Calculated properties

Q: What does DFT-r2SCAN give for trigonal ZrV2O6Br2 [P-3]?
A: The net moment per formula unit is 0.00 μB.

Q: What does DFT-r2SCAN give for YCuF5 [C2/c]?
A: The total spin moment is 0.00 μB/formula unit.

Q: What does DFT-r2SCAN give for rhombohedral KNaMg2H3F3 [R32]?
A: The magnetic moment is 0.00 μB/formula unit.

Task: estimate the DFT-r2SCAN result for Ti2W4Ni3B6 [Immm].
Answer: net moment per formula unit 0.00 μB

Task: estimate the DFT-r2SCAN result for calcium ferrite (CaFe2O4).
Answer: magnetic moment per formula unit 0.00 μB

Task: estimate the r2SCAN+U+rVV10 result for trigonal CoRe2O8 [P-3m1].
Answer: net magnetic moment per formula unit 3.00 μB

Task: estimate the DFT-r2SCAN result for tetragonal Hf2Pd [I4/mmm].
Answer: magnetic moment 0.00 μB/formula unit

Q: What does DFT-r2SCAN give for MnRu6Si5 [Cmmm]?
A: The total magnetic moment is 0.00 μB per formula unit.